compound; symmetry; theory; volume of the conventional unit cell (18 atoms) [Å³]
BaCs2Te4Zn2; C2/m; GGA-PBEsol; 681.6